Simulation summary

At the r2SCAN meta-GGA level, Ga substituting for Si at the Y3Si5(0001)/Si(111) interface (0.65×10¹⁴ atoms/cm²) (remark: a nearly equal site gives another shift; an idealized interface; this method failed its lab check) shows a shift of the electron barrier (doped less clean) of 0.11 eV.
At the r2SCAN meta-GGA level, Pt in place of Ni at the interface of NiSi(100) on Si(111) (0.65×10¹⁴ per cm²) (remark: an idealized interface; this method failed its lab check) shows a shift of the electron barrier (doped less clean) of 0.00 eV.
According to HSE06 hybrid DFT, Ge in place of Ga at the interface of NiAl(001) on GaAs(001) (1.56×10¹⁴ per cm²) (remark: a coarse k-mesh; an idealized interface; the same calculation in r2SCAN failed its lab check on Si and Ge) has a shift of the electron barrier (doped less clean) of -0.42 eV.
According to r2SCAN meta-GGA, Al substituting for Ge at the NiGe(010)/Ge(001) interface (1.55×10¹⁴ atoms/cm²) (remark: the Fermi level reaches a band edge; a lone dopant may differ; an idealized interface; this method failed its lab check) has a shift of the electron barrier (doped less clean) of 0.02 eV.